First-principles data

Calculations on Cr3K2As3 (space group Amm2) with r2SCAN yield a volume dependence of the magnetic moment, ∂ln m/∂ln V of 0.44 and a K of 30.6 GPa.
With r2SCAN, we obtain for Co4VTi5 (space group P4/mmm) a volume dependence of the magnetic moment, ∂ln m/∂ln V of 2.78 and a K of 144 GPa.
With r²SCAN+U, we obtain for NbMnBiO5 (space group P-1) a volume dependence of the magnetic moment, ∂ln m/∂ln V of 0.04 and a K of 46.1 GPa.
Calculations on Mn8NbZr3 (space group Cm) with r2SCAN yield a volume dependence of the magnetic moment, ∂ln m/∂ln V of 1.40 and a K of 82.4 GPa.
With r2SCAN, we obtain for Ga16Fe3Sc4 (space group P4/mmm) a volume dependence of the magnetic moment, ∂ln m/∂ln V of 1.54 and a K of 93.8 GPa.
Calculations on Zn5CuFe4 (space group P4/mmm) with r2SCAN yield a volume dependence of the magnetic moment, ∂ln m/∂ln V of 0.70 and a K of 134 GPa.
With r2SCAN, we obtain for Ni4CoNb (space group F-43m) a volume dependence of the magnetic moment, ∂ln m/∂ln V of 0.76 and a K of 222 GPa.
With r2SCAN, we obtain for CoFeAs (space group P-62m) a volume dependence of the magnetic moment, ∂ln m/∂ln V of 0.91 and a K of 160 GPa.
With r2SCAN, we obtain for Co4ZrMg (space group F-43m) a volume dependence of the magnetic moment, ∂ln m/∂ln V of 1.36 and a K of 142 GPa.
With r2SCAN, we obtain for CuSc2Si (space group P2_1/m) a volume dependence of the magnetic moment, ∂ln m/∂ln V of 0.41 and a K of 94.7 GPa.
With r²SCAN+U, we obtain for BaFe2Nb4O14 (space group P-1) a volume dependence of the magnetic moment, ∂ln m/∂ln V of 0.01 and a K of 32.0 GPa.
Calculations on GaV (space group P4/mmm) with r2SCAN yield a volume dependence of the magnetic moment, ∂ln m/∂ln V of 2.16.